Simulation summary

When Li3 Tl1 (Fm3̄m, #225) is calculated with DFT-r2SCAN, the unit cell volume is 293.8 Å³, the number of formula units Z is 4 and the volume per atom is 18.36 Å³. We ran DFT-PBEsol on Cd1 Se1 Te1 Zn1 (P3m1, #156) and found that its volume of the unit cell is 111.5 Å³ and its number of formula units Z is 1. When zinc-blende mercuric selenide (F4̄3m, #216) is calculated with DFT-PBEsol, the volume of the unit cell is 232.2 Å³ and the number of atoms in the cell is 8. We ran DFT-PBE on Al1 B1 N1 Sb1 (Pmm2, #25) and found that its cell volume V is 59.96 Å³ and its number of atoms in the cell is 4. We ran MACE-MPA-0 (machine-learned potential) on CdHg4Se2Te3 (R3m) and found that its volume of the unit cell (hexagonal axes) is 1039 Å³ and its number of formula units Z is 3. When tungsten(IV) selenide (Pnma, #62) is calculated with DFT (LDA), the unit cell volume is 242.7 Å³ and the number of atoms in the cell is 12. We ran DFT-r2SCAN on Ba4 Bi3 O10 (I4/mmm, #139) and found that its unit cell volume is 592.3 Å³ and its number of formula units Z is 2. We ran rev-vdW-DF2 on Pt3 Sn1 Te8 (P3̄m1, #164) and found that its unit-cell volume (12 atoms) is 316.8 Å³ and its volume per atom is 26.40 Å³.